Simulation summary

Q: What does r2SCAN give for TiTa₅Nb₂ (space group I4/mmm)?
A: The K_0 is 184 GPa.

Q: What does MGGAC give for RuMnPt₃Ni (space group P4mm) (at 2 GPa) (remark: doubtful)?
A: The density of states N(E) averaged over approximately E_F ± 0.2 eV is 0.813 states/eV per atom, the spin polarization around the Fermi energy is -33.94 % and the largest local spin magnetic moment μ_spin is 4.094 Bohr magnetons.

Q: What does r2SCAN give for TiMnCo₂Ir₂Al₂ (space group P4̄m2)?
A: The Ti magnetic moment is -0.32 Bohr magnetons, the Mn magnetic moment is 3.38 Bohr magnetons, the Co magnetic moment is 1.23 Bohr magnetons and the Ir magnetic moment is 0.08 Bohr magnetons.

Task: estimate the r2SCAN+rVV10 with HSE06 band edges result for the ZnO(101̄0) (wurtzite structure)/Cd(0001) interface.
Answer: electron injection barrier 0.08 eV

Task: estimate the r2SCAN+U result for Sr₂Ti₆O₁₃ (space group C2/m).
Answer: electron mass parallel to the b-axis 5.4 m_0, electron effective mass m_e* along the a direction 6.3 m_0 and effective electron mass along c* 20 m_0

Q: What does vdW-DF-cx give for Ir₂Al₃ (space group P3̄m1)?
A: The density of states N(E) averaged over approximately E_F ± 0.4 eV is 0.480 states/eV per atom.

Q: What does r2SCAN+rVV10 give for a hexagonal CdBr₂(0001) [4H polytype]/cubic GaAs(111)B stack?
A: The work of separation per unit area is 0.219 J/m2, the shortest film–substrate distance is 2.72 Å and the potential step due to the interface dipole is -0.719 eV.

Task: estimate the SevenNet-l3i5 (machine-learned potential) result for HfRu₄Pt (space group F4̄3m).
Answer: E_f -0.19 eV/atom

Q: What does r2SCAN give for strontium gallate (SrGa₂O₄) (space group Pnma)?
A: The shear modulus G is 89 GPa and the Young's modulus is 228 GPa.

Task: estimate the r2SCAN+SOC result for a (010) slab of Sc₃SiTe₂ (space group C2/m) (6.0 Å film).
Answer: work function Φ 3.72 eV

Task: estimate the HSE06 result for AgNCO (space group R3m).
Answer: cell volume per atom 16.1 Å^3/atom

Q: What does PET-OMat-S (machine-learned potential) give for CoNiAs (space group F-43m)?
A: The K_0 is 163 GPa.

Q: What does r2SCAN give for La₃Rh₃Te₄ (space group I4̄3d)?
A: The electric field gradient V_zz at Te is -21.4 ×10²¹ V/m² and the Te quadrupolar asymmetry parameter η_Q is 0.00.

Q: What does r2SCAN+rVV10 give for Ba₂Ni₂Rh (space group R3̄m)?
A: The density of states at the Fermi energy is 0.51 per eV per atom.

Task: estimate the PBEsol result for Na₂InBO₄ (space group I4̄).
Answer: calculated lowest direct band-gap energy E_dir 2.722 eV

Task: estimate the r2SCAN result for ZrCuZn₅ (space group P4/mmm).
Answer: magnitude of the Cu quadrupole coupling constant 11.1 MHz and max. NQR freq. (Cu) 5.54 MHz

Q: What does r2SCAN+rVV10 with HSE06 band edges give for Zn on Mg's site in MgZnSe2 (space group Pmc21) (in the growth that favours it most)?
A: The formation energy in the 0 charge state with the Fermi level at the valence band maximum is 0.00 eV.

Q: What does r2SCAN shifted to the HSE06 gap give for PaCmO4 (space group R-3m)?
A: The refractive index at 589 nm (E ⊥ c) is 2.21 and the c-axis refractive index at 589 nm is 2.28.

Task: estimate the rVV10 result for XeF2 (space group I4/mmm).
Answer: frequency of the lowest Γ-point optical mode (negative values denote imaginary frequencies) 129.6 cm-1

Task: estimate the r2SCAN+U result for Ra₂NbVO₆ (space group I4/mmm).
Answer: V-site μ_spin magnitude (incl. SOC) 1.53 Bohr magnetons

Task: estimate the r2SCAN+rVV10 result for C₄H₁₆Cl₄CuN₂O₂ (space group C2/c).
Answer: electric field gradient V_zz at N -2.47 ×10²¹ V/m², N quadrupolar asymmetry parameter η_Q 0.78, magnitude of the N quadrupole coupling constant 1.22 MHz, max. NQR freq. (N) 1.15 MHz, electric field gradient V_zz at Cu -14.9 ×10²¹ V/m² and Cu quadrupolar asymmetry parameter η_Q 0.05

Q: What does r2SCAN give for a (001) slab of MgAu₂F₈ (space group P2₁/c) (outermost layer F, subsurface F and Au)?
A: The outward displacement of the outermost F atoms relative to the slab centre is -0.82 Å.

Task: estimate the r2SCAN result for silver metaphosphate (AgPO₃) (space group P2₁/c).
Answer: average phonon frequency of the Ag atoms 76 cm-1, average phonon frequency of the P atoms 622 cm-1 and average phonon frequency of the O atoms 508 cm-1

Q: What does r2SCAN+rVV10 give for Zn₄TeSe₃ (space group R3m)?
A: The mean linear CTE at room temperature is 7.6 ppm/K, the mean CLTE, 300 K to 1000 K is 8.0 ppm/K, the full-QHA average linear expansion coefficient α at room temperature is 7.9 ppm/K, the average Gruneisen parameter at room temperature is 0.85, the rate of pressure rise with temperature at constant volume at room temperature is 1.4 MPa/K and the volumetric expansion from zero-point vibrations relative to the static lattice is 0.39 % of volume.